FeThBr6 (C2/c); r2SCAN+U+rVV10; Fe–Br nearest-neighbor distance: 2.64 Å; Th–Br nearest-neighbor distance: 2.83 Å
Er2Cu(SO4)2(TeO3)2 (P-1); r2SCAN meta-GGA; S–O nearest-neighbor distance: 1.46 Å; Te–O nearest-neighbor distance: 1.88 Å; Cu–O nearest-neighbor distance: 1.94 Å; Er–O nearest-neighbor distance: 2.24 Å
Ti8CuSn2 (C2/m); r2SCAN meta-GGA; Ti–Cu nearest-neighbor distance: 2.59 Å; nearest-neighbour spacing d(Ti–Ti): 2.69 Å; Ti–Sn nearest-neighbor distance: 2.85 Å
InI2 (Pnna); r2SCAN+rVV10; In–I nearest-neighbor distance: 2.73 Å
Y2Sn (P-62m); r2SCAN meta-GGA; Y–Sn nearest-neighbor distance: 3.07 Å
K3SrCe2S6 (C2/m); r2SCAN+rVV10; Ce–S nearest-neighbor distance: 2.80 Å; Sr–S nearest-neighbor distance: 2.97 Å; K–S nearest-neighbor distance: 3.12 Å
C22H32CuF2N4O6 (P-1); r2SCAN+rVV10; H–O nearest-neighbor distance: 1.00 Å; N–H nearest-neighbor distance: 1.02 Å; H–C nearest-neighbor distance: 1.08 Å; C–O nearest-neighbor distance: 1.26 Å; C–F nearest-neighbor distance: 1.35 Å; nearest-neighbour spacing d(C–C): 1.38 Å
K2UO2Br4 (C2/m); r2SCAN+rVV10; U–O nearest-neighbor distance: 1.77 Å; U–Br nearest-neighbor distance: 2.83 Å; K–Br nearest-neighbor distance: 3.35 Å
FeTa4Te4 (Pbam); r2SCAN+rVV10; nearest-neighbour spacing d(Fe–Fe): 2.40 Å; Fe–Ta nearest-neighbor distance: 2.58 Å; Ta–Te nearest-neighbor distance: 2.83 Å
PbBi2Te2Se2 (R-3m); r2SCAN+rVV10; Bi–Te nearest-neighbor distance: 3.04 Å; Pb–Se nearest-neighbor distance: 3.06 Å
Ag3Bi2GeTe6 (C2/m); r2SCAN+rVV10; Ag–Te nearest-neighbor distance: 2.91 Å; Ge–Te nearest-neighbor distance: 2.99 Å; Bi–Te nearest-neighbor distance: 3.05 Å
Ca2Ti6O11N2 (Cm); r2SCAN meta-GGA; Ti–O nearest-neighbor distance: 1.76 Å; Ti–N nearest-neighbor distance: 1.80 Å; Ca–O nearest-neighbor distance: 2.44 Å